Formula & Space group & Functional & Result \\
\hline
Ba$_3$WN$_3$ & P6$_3$/m & r2SCAN+rVV10 & energy above the hull (EAH) 31 meV per atom; energy of cohesion 5.19 eV/atom; density of states at the Fermi energy 0.14 per eV per atom; Sommerfeld parameter γ from the bare DOS at E$_F$ 2.24 mJ/(mol K²); theoretical density 6.28 g cm⁻³; ΔE$_f$ with SOC -0.980 eV/atom \\
Zr$_5$Re$_{24}$ & I$\bar{4}$3m & r²SCAN & energy above the hull (EAH) 0.0 meV per atom; energy of cohesion 7.48 eV/atom; density of states at the Fermi energy 0.79 per eV per atom; Sommerfeld parameter γ from the bare DOS at E$_F$ 53.9 mJ/(mol K²); theoretical density 17.71 g cm⁻³; ΔE$_f$ with SOC -0.249 eV/atom \\
TiNiAgAl & F$\bar{4}$3m & PBEsol+DMFT & Sommerfeld coefficient γ 6.524 mJ/(mol K²) \\
Ta$_4$RhFe$_3$ & P4/mmm & PBEsol+DMFT & Sommerfeld coefficient γ 72.608 mJ/(mol K²) \\